Calculated properties

Ni5SbP (P4/mmm) by r2SCAN meta-GGA → cell volume V 85.12 Å³, number of atoms in the cell 7
Al2Ni3As (R-3m) by DFT (PBEsol) → cell volume (hexagonal axes, 18 atoms) 225.2 Å³
Ag5NiSn2 (Pmm2) by MACE-MPA-0 (machine-learned potential) → cell volume 146.6 Å³, number of formula units Z 1
VCrCl4I2 (C2/m) by rVV10 (remark: not the ground state) → volume of the conventional unit cell (Z = 2) 448.0 Å³
TiMo2Si2C5 (P3m1) by r2SCAN+SOC → volume of the unit cell 118.1 Å³, number of formula units Z 1
ZnIn3AsSe4 (P1) by r2SCAN+rVV10 → cell volume V (Z = 1) 245.5 Å³
CaNiSn (P4/nmm) by HSE06 hybrid DFT → unit-cell volume (Z = 2) 136.3 Å³
Ag4TiS5 (I4) by r2SCAN meta-GGA → volume of the conventional unit cell (20 atoms) 397.6 Å³, volume per atom 19.88 Å³
BaPb3S4O12 (Pm) by DFT (PBEsol) → volume of the conventional unit cell 299.2 Å³, number of atoms in the cell 20
Pb2Si3 (C2/m) by r2SCAN+rVV10 → cell volume (Z = 4) 534.1 Å³
copper carbodiimide (P6_3/mmc) by r2SCAN-L → volume of the unit cell 81.70 Å³, number of atoms in the cell 8, volume per atom 10.21 Å³
Al2S2ClBr (Cm) by rVV10 → cell volume V (12 atoms) 299.9 Å³
HgGa4Sb4Te (R3m) by r2SCAN meta-GGA → unit-cell volume (hexagonal axes) 900.3 Å³, number of formula units Z 3
LuBiSc2(BO3)4 (P1) by r2SCAN meta-GGA → cell volume (Z = 1) 226.6 Å³
PbSrNb2O6 (I-42m) by r2SCAN meta-GGA → cell volume (Z = 2) 264.2 Å³
HgTi8Sn7F48 (Fm-3m) by PBE0 → unit-cell volume (256 atoms) 4946 Å³, volume per atom 19.32 Å³